formula  symmetry  system  functional  remark  result
Ba2SrLaS4  P2/m  -  r2SCAN+rVV10  -  interband ε2 at 0.5 eV 0.10; interband ε2 at 0.75 eV 1.5; interband ε2 at 1 eV 0.59; interband ε2 at 1.25 eV 0.34; interband ε2 at 1.5 eV 0.44; interband ε2 at 2 eV 0.51
CuInSe2 (103) (I-42d) grown on AgInS2 (103) (I-42d), lattice match 3  -  -  HSE06  not checked against measurements  VBO (CuInSe2 relative to AgInS2) 0.62 eV; CBO (CuInSe2 relative to AgInS2) -0.10 eV
LaPd2Ag3  P6/mmm  -  r2SCAN  metallic, and in good metals electrons carry most of the heat  electronic thermal conductivity from the Wiedemann–Franz law at 300 K 52 W/m·K; K/μ 2.75; longitudinal sound velocity 4.07 km/s; S-wave velocity VS 2.01 km/s; average speed of sound 2.26 km/s; Debye temp. 249 K; minimal lattice thermal conductivity (k_min) 0.61 W/m·K
MnSn2SbO8  Cmmm  -  r2SCAN + spin-orbit coupling  -  μ_orb of Mn (spins ∥ [0.02 1 0]) -0.024 Bohr magnetons
BiSc4Se3  Pmmm  -  r2SCAN  -  first-neighbor distance r(Sc–Se) 2.68 Å; first-neighbor distance r(Bi–Sc) 2.81 Å
RhPd4  C2/m  -  r2SCAN  -  volume 14.7 Å³/atom
Ga2Si2O7  P21/c  -  r2SCAN  -  Ga rms displacement from equilibrium along a, ⟨u_a²⟩^(1/2), at 298 K 0.073 Å; root mean square displacement (RMSD) of Ga along the crystallographic b axis at 298 K 0.066 Å; rms displacement of Ga along c at 298 K 0.067 Å; Si rms displacement from equilibrium along a, ⟨u_a²⟩^(1/2), at 298 K 0.061 Å; root mean square displacement (RMSD) of Si along the crystallographic b axis at 298 K 0.061 Å; rms displacement of Si along c at 298 K 0.066 Å
Ir5Ni  P4/mmm  -  PBEsol+DMFT  -  theoretical VBM–CBM gap 0.00 eV
In2Ga2PSb3  P3m1  -1.6% (0001) biaxial strain  SevenNet-0 (machine-learned potential)  -  strain energy per atom 2.899 meV atom⁻¹; average of the two in-plane principal stresses (tension taken as positive) -0.963 GPa
CaIn2SiGe  C2/m  -  r2SCAN  -  density of electronic states g(E) within roughly 0.4 eV on either side of the Fermi level 0.124 states/eV per atom; maximum phonon frequency at Γ (simulation cell) 292.2 cm^-1; mixing enthalpy with respect to P-3m1 CaIn2Ge2 and P-3m1 CaIn2Si2 0.549 meV atom⁻¹
TiNbFe3Pt3  Pmmm  2 + 2 superlattice  PBEsol  -  volume 13.6 Å³/atom
TlAg2IBr2  P21/m  -  r2SCAN+rVV10  -  energy above the convex hull 27 meV atom⁻¹; crystal binding energy relative to isolated atoms 2.72 eV atom⁻¹; mass per unit volume 6.45 g cm⁻³; formation energy with SOC -0.498 eV atom⁻¹
Pd3PtAl3Ge  R3  -  r2SCAN  -  modulus of rigidity 69.5 GPa; elastic modulus (E) 184 GPa; ν 0.32; mass per unit volume 9.50 g cm⁻³; bulk modulus 172 GPa; universal anisotropy 0.05
HfTiFe  Imma  -  r2SCAN  -  ρλ along the worst axis 32.1 ×10⁻¹⁶ Ω m²; spin polarization P of the electric current 18 %
PtSiSb  Pbca  Te on Sb's site  HSE06  -  ε(0/+1) − Ev 0.38 eV; Ec − ε(0/+1) 0.00 eV
AuCu3-type UIn3  -  -  r2SCAN  -  bulk modulus B 69 GPa
TaPt  P4/nmm  -  MS-PBEl  -  ΔEf -0.65 eV atom⁻¹
AgCuIn2S4  I-4  -  DD-r2SCANH with spin-orbit coupling  -  theoretical VBM–CBM gap 1.27 eV
Zr3Nb4N8  P2/m  -  r2SCAN  -  modulus of rigidity 157 GPa; elastic modulus (E) 391 GPa
La8In  C2/m  -  r2SCAN  -  density of electronic states at εF 1.32 per eV per atom
MnCoIrSi  F-43m  -  r2SCAN  -  net magnetic moment μ 1.25 μB per atom
Zr3Au2Zn7  R-3m  -  r2SCAN  -  average net Bader charge per Zr atom 1.33 e; average net Bader charge per Au atom -1.01 e; average net Bader charge per Zn atom -0.28 e
BaSb2O6 (10-11) (P-31m) with a Ta2N (10-10) (P-31m) overlayer  -  -  r2SCAN+rVV10  this method failed a lab check: work of separation  separation work 3.49 J m-2
C22H24N6O12Zn2  P-1  -  r2SCAN+rVV10 shifted to the HSE06 gap  -  long-wavelength limit of the optical refractive index n∞ 1.72; high-frequency relative permittivity 2.96; index of refraction at 589 nm 1.75; static electronic birefringence 0.309; optical birefringence at 589 nm 0.341; Abbe's number 30